With HSE, we obtain for the hafnium titanium molybdenum oxide Hf2TiMoO8 (C2/m, monoclinic) (remark: another spin order may be lower) a total spin moment per formula unit of 2.00 μB.